Simulation summary

crystal, symmetry, theory, theoretical E_g^dir [eV], theoretical SOC-corrected band gap [eV]
CsNa2Bi intermetallic, P-3m1, HSE06, 0.57, 0.00
AcGeRuO6, P-31c, r2SCAN, 1.32, 1.20